DFT (r2SCAN) run on LiBe (Fd-3m, cubic) finished: cell volume V (Z = 8) = 177.6 Å³
DFT (r2SCAN) run on Li3LaN2 (P-3m1, trigonal) finished: unit-cell volume = 67.74 Å³, number of formula units Z = 1
hybrid DFT (HSE06) run on BaLa2Re4O12 (Amm2, orthorhombic) finished: unit cell volume = 497.4 Å³, number of atoms in the cell = 38, volume per atom = 13.09 Å³
MACE-MPA-0 (machine-learned potential) run on ordered Sn0.5Si0.5Se2 (Cmmm, orthorhombic) finished: cell volume = 299.7 Å³, number of atoms in the cell = 12, volume per atom = 24.97 Å³
rev-vdW-DF2 run on Zr2PdGe (P4/mmm) finished: volume of the conventional unit cell = 73.86 Å³, number of formula units Z = 1
DFT (r2SCAN) run on Li7BaCd (Amm2, orthorhombic) finished: conventional cell volume (Z = 2) = 454.9 Å³
PBE+U run on MnNiB3O7 (Cmme, orthorhombic) finished: volume of the unit cell (48 atoms) = 415.2 Å³, volume per atom = 8.650 Å³
r²SCAN+U run on MgCrBO4 (Pnma) finished: unit cell volume (28 atoms) = 254.5 Å³
DFT (r2SCAN) run on K2Cd(N3)4 (C222, orthorhombic) finished: unit-cell volume = 535.2 Å³, number of formula units Z = 2
SevenNet-0 (machine-learned potential) run on RuVO4 (P21/c) finished: conventional cell volume (12 atoms) = 116.8 Å³
vdW-DF-cx run on CeCu2Si2 (I4/mmm) finished: unit cell volume (Z = 2) = 159.9 Å³
optB88-vdW run on NiAgCu2 (I4/mmm, tetragonal) finished: volume of the conventional unit cell = 104.6 Å³, number of atoms in the cell = 8